First-principles data

Rb$_{2}$(OH)Br [P2$_{1}$/m] by r2SCAN+rVV10 => hole mass along the b-axis 6.0 m_0, m$_{h}$* (∥ c) 42 m_0
C24H32N10NiO10 [P-1] by r2SCAN+rVV10 => effective hole mass 5° away from the [1$\bar{1}$0] direction 8.5 m_0, effective hole mass 8° away from the [110] direction 15 m_0